LiSc2NbO6 (R3), tungsten substitutional on niobium (WNb), 1-in-4 replacement
functional: r2SCAN+D3(BJ)-ATM
net spin magnetisation per cell: 1 μB

monoclinic SrBiO3
functional: r2SCAN meta-GGA
rms displacement of O along one axis at 0 K: 6.4 pm
rms displacement of O along one axis at 300 K: 10.6 pm
rms displacement of Sr along one axis at 0 K: 4.3 pm
rms displacement of Sr along one axis at 300 K: 9.4 pm
rms displacement of Bi along one axis at 0 K: 2.9 pm
rms displacement of Bi along one axis at 300 K: 6.9 pm